| Compound | Space group | System | Theory | Refractive index at 589 nm with excitons | lab value |
|---|---|---|---|---|---|
| MgZnO2 | P4/nmm | - | HSE06+BSE | 1.991 | - |
| CoC6N6H3 (hexacyanocobaltic acid) | P-31m | - | HSE06+BSE | 1.738 | - |
| post-perovskite MgGeO3 | Cmcm | - | HSE06+BSE | 2.012 | MgGeO3 (phase not stated): refractive index 1.759 (at 589 nm, greatest principal value) |
| MgZn3Se4 | P-4m2 | lattice parameters set to MgZn3S4 values | G0W0+BSE | 2.536 | - |
| AsTaO4 | Pnc2 | - | HSE06+BSE | 2.571 | - |
| Ca4TeO3 | Pm-3m | - | HSE06+BSE | 2.362 | - |
| rock-salt strontium oxide | Fm-3m | (001) biaxial strain, ε = +1.6% | HSE06+BSE | 2.080 | unstrained SrO (Fm-3m): refractive index 1.87 (average index) |
| Lu2Hf2O7 (lutetium hafnate) | C2/m | lattice parameters set to La2Hf2O7 values | HSE06+BSE | 1.968 | - |
| beta-gallium oxide | - | - | G0W0+BSE | 1.940 | refractive index 1.92 (at 589 nm) |
| HfO2 | Pca21 | -2% biaxial strain in the (001) plane | HSE06+BSE | 2.255 | unstrained HfO2 (phase not stated): refractive index 1.95 (infrared) |